DFT results

* cubic PdNi in Pm-3m: HSE (remark: doubtful: the cell is unstable against strain in DFT) single-crystal elastic constant C11 132.2 GPa, single-crystal elastic constant C12 187.3 GPa, single-crystal elastic constant C44 208.4 GPa
* rhombohedral Ag5HF4 in R-3m: PET-MAD-S 1.6 (machine-learned potential) single-crystal elastic constant C11 72.14 GPa, single-crystal elastic constant C12 59.33 GPa, single-crystal elastic constant C13 82.23 GPa, single-crystal elastic constant C33 151.4 GPa, single-crystal elastic constant C44 5.28 GPa